Computed values

Zn₂Cu₅Ni (#123)
functional: DFT (r2SCAN)
E_hull: 23 meV per atom
cohesive energy (E_coh): 3.46 eV/atom
total DOS at the Fermi energy: 0.37 per eV per atom
band-structure Sommerfeld coefficient γ_band: 6.96 mJ/(mol K²)
theoretical density: 8.98 g/cc

AlMoW₂ (#131)
functional: DFT (r2SCAN)
E_hull: 19 meV per atom
cohesive energy (E_coh): 6.43 eV/atom
total DOS at the Fermi energy: 0.40 per eV per atom
band-structure Sommerfeld coefficient γ_band: 3.76 mJ/(mol K²)
theoretical density: 13.32 g/cc
ΔEf with SOC: -0.124 eV/atom

V₃Hg₂Cl₈ (#12)
functional: r2SCAN+U+rVV10
E_hull: 118 meV per atom
total DOS at the Fermi energy: 0.46 per eV per atom
band-structure Sommerfeld coefficient γ_band: 14.0 mJ/(mol K²)
theoretical density: 3.85 g/cc
ΔEf with SOC: -1.202 eV/atom

Cr₂Ti₂C₃N (#166)
functional: PBEsol+DMFT
Sommerfeld coefficient γ: 13.168 mJ/(mol K²)

Pt₃Cu₃Co₂ (#6)
functional: PBEsol+DMFT
Sommerfeld coefficient γ: 154.80 mJ/(mol K²)

neodymium orthoantimonate (NdSbO4) (#14)
functional: DFT (r2SCAN)
CV at 50 K: 18.0 J/(mol K)
CV at 100 K: 47.4 J/(mol K)
CV at 200 K: 90.6 J/(mol K)
CV at 298 K: 114.6 J/(mol K)
CV at 600 K: 138.6 J/(mol K)
CV at 1000 K: 145.2 J/(mol K)

RhCo₅Te₁₂ (#12)
functional: r2SCAN+rVV10
E_hull: 42 meV per atom
cohesive energy (E_coh): 3.58 eV/atom
total DOS at the Fermi energy: 0.45 per eV per atom
band-structure Sommerfeld coefficient γ_band: 18.9 mJ/(mol K²)
theoretical density: 7.63 g/cc
ΔEf with SOC: -0.197 eV/atom

IrCsP (#129)
functional: r2SCAN+rVV10
E_hull: 0.0 meV per atom
cohesive energy (E_coh): 4.61 eV/atom
total DOS at the Fermi energy: 0.34 per eV per atom
band-structure Sommerfeld coefficient γ_band: 2.43 mJ/(mol K²)
theoretical density: 6.39 g/cc
ΔEf with SOC: -0.615 eV/atom

ScMgZrPd (P4mm)
functional: DFT (r2SCAN)
E_hull: 81 meV per atom
cohesive energy (E_coh): 4.27 eV/atom
total DOS at the Fermi energy: 0.94 per eV per atom
band-structure Sommerfeld coefficient γ_band: 8.88 mJ/(mol K²)
theoretical density: 5.58 g/cc

AgPtAsS2 (Cmc21)
functional: r2SCAN+rVV10, harmonic, at constant volume
harmonic heat capacity at 298 K by r2SCAN: 113.5 J/(mol K)

CoLa₅Ge₂ (#62)
functional: DFT (r2SCAN)
E_hull: 0.0 meV per atom
cohesive energy (E_coh): 4.62 eV/atom
total DOS at the Fermi energy: 0.40 per eV per atom
band-structure Sommerfeld coefficient γ_band: 7.52 mJ/(mol K²)
theoretical density: 6.56 g/cc

Al₃Cu₂Sc (#191)
functional: DFT (r2SCAN)
E_hull: 51 meV per atom
cohesive energy (E_coh): 4.14 eV/atom
total DOS at the Fermi energy: 0.26 per eV per atom
band-structure Sommerfeld coefficient γ_band: 3.72 mJ/(mol K²)
theoretical density: 4.50 g/cc

Pt₂MoW (#47)
functional: PET-OMAD-S (machine-learned potential)
lowest optical-branch frequency at the BZ center (negative for an imaginary mode): 101.1 1/cm
orientation-averaged linear thermal expansion coefficient αL(300 K): 7.760 ×10⁻⁶ K⁻¹
average Grüneisen parameter at 300 K: 2.583
Cp(300 K): 97.40 J/(mol K)
298.15 K entropy: 143.76 J/(mol K)

infinite-layer CuSrO₂ (#123), -1.5% strain applied along the [001] axis
functional: PBEsol+DMFT
Sommerfeld coefficient γ: 2.824 mJ/(mol K²)

TiInF₆ (#2)
functional: r2SCAN+U
S_vib(50 K): 18.4 J/(mol K)
S_vib(100 K): 60.0 J/(mol K)
S_vib(200 K): 140.0 J/(mol K)
S_vib(298 K): 203.2 J/(mol K)
S_vib(600 K): 329.6 J/(mol K)
S_vib(1000 K): 428.8 J/(mol K)

Ti2In (P63/mmc)
functional: PET-OMAD-S (machine-learned potential)
298.15 K entropy: 98.31 J/(mol K)

Sr₅As₄ (#64), temperature: 300
functional: PET-OMAD, anharmonic (SCPH), at 300 K, on a structure that the potential relaxed and DFT didn't
MLIP-based SCPH volume V at T = 300 K: 29.44 Å³/atom
S_vib (300 K, SCPH, MLIP): 376.2 J/(mol K)

Cu₄Pd₅W (#123)
functional: DFT (r2SCAN)
E_hull: 32 meV per atom
cohesive energy (E_coh): 4.48 eV/atom
total DOS at the Fermi energy: 0.50 per eV per atom
band-structure Sommerfeld coefficient γ_band: 11.8 mJ/(mol K²)
theoretical density: 11.84 g/cc
ΔEf with SOC: -0.076 eV/atom

Mn2Ni3Pt2 (C2/m)
functional: DFT (r2SCAN)
E_hull: 103 meV per atom
cohesive energy (E_coh): 4.87 eV/atom
total DOS at the Fermi energy: 0.73 per eV per atom
band-structure Sommerfeld coefficient γ_band: 12.11 mJ/(mol K²)
theoretical density: 12.44 g/cc
ΔEf with SOC: -0.325 eV/atom

Fe₃Si₄ (#12), (0 0 1) slab, t_film = 8.9 Å
functional: PBEsol+DMFT
Sommerfeld coefficient γ: 44.835 mJ/(mol K²)

Bi₃Zr₅ (#193)
functional: DFT (r2SCAN)
E_hull: 39 meV per atom
cohesive energy (E_coh): 4.81 eV/atom
total DOS at the Fermi energy: 0.64 per eV per atom
band-structure Sommerfeld coefficient γ_band: 12.08 mJ/(mol K²)
theoretical density: 9.39 g/cc
ΔEf with SOC: -0.364 eV/atom

Co₆FeCr (#187)
functional: DFT (r2SCAN)
E_hull: 173 meV per atom
cohesive energy (E_coh): 4.45 eV/atom
total DOS at the Fermi energy: 0.78 per eV per atom
band-structure Sommerfeld coefficient γ_band: 14.72 mJ/(mol K²)
theoretical density: 8.68 g/cc

CrZrS2Br2 (Pmm2)
functional: r2SCAN+rVV10
E_hull: 45 meV per atom
cohesive energy (E_coh): 4.53 eV/atom
total DOS at the Fermi energy: 0.30 per eV per atom
band-structure Sommerfeld coefficient γ_band: 4.26 mJ/(mol K²)
theoretical density: 4.35 g/cc

MnPdRhO6 (P-31c)
functional: DFT (r2SCAN)
E_hull: 158 meV per atom
cohesive energy (E_coh): 4.29 eV/atom
total DOS at the Fermi energy: 0.29 per eV per atom
band-structure Sommerfeld coefficient γ_band: 6.21 mJ/(mol K²)
theoretical density: 6.75 g/cc